First-principles data

DFT (r2SCAN) gives Ti55La27Nb18 glass (remark: a learned potential made the glass; the alloy has partly unmixed) a states at Fermi level of 1.2 per eV per atom and a bare Sommerfeld coefficient of 3.5 ×10⁻⁴ k_B/K per atom.
r2SCAN+rVV10 predicts that Rb4Cu3Br10 in I4/mmm has an energy above hull of 11 meV/atom, a cohesive energy of 2.96 eV/atom, a states at Fermi level of 0.30 per eV per atom, an unenhanced Sommerfeld coefficient of 11.9 mJ/(mol K²) and a density of 4.59 g/cm³.
DFT (r2SCAN) predicts that Zr2Co2Si in Cmmm, No. 65 has an energy above hull of 231 meV/atom, a cohesive energy of 5.48 eV/atom, a states at Fermi level of 0.75 per eV per atom, an unenhanced Sommerfeld coefficient of 8.85 mJ/(mol K²) and a density of 6.81 g/cm³.
PBEsol+DMFT predicts that Y3NiAg2 in P4/mmm, No. 123 has an electronic heat capacity coefficient γ of 11.940 mJ/(mol K²).
DFT (r2SCAN) gives Ca3Cu8Ga in R3m, No. 160 an energy above hull of 96 meV/atom, a cohesive energy of 3.45 eV/atom, a states at Fermi level of 0.43 per eV per atom, an unenhanced Sommerfeld coefficient of 12.2 mJ/(mol K²) and a density of 6.09 g/cm³.
DFT (r2SCAN) gives SrMnHf2N4 in Cmcm, No. 63 an energy above hull of 24 meV/atom, a cohesive energy of 6.08 eV/atom, a states at Fermi level of 0.09 per eV per atom, an unenhanced Sommerfeld coefficient of 1.60 mJ/(mol K²), a density of 8.83 g/cm³ and a formation energy with spin-orbit coupling of -1.469 eV/atom.
DFT (r2SCAN) gives MgZrNi4 in F-43m an energy above hull of 0.0 meV/atom, a cohesive energy of 4.72 eV/atom, a states at Fermi level of 0.49 per eV per atom, an unenhanced Sommerfeld coefficient of 6.90 mJ/(mol K²) and a density of 7.39 g/cm³.
PBEsol+DMFT predicts that Ru3NiAl4 in Cmmm, No. 65 (uniaxial strain ∥ [001]: -0.8%) has an electronic heat capacity coefficient γ of 8.952 mJ/(mol K²).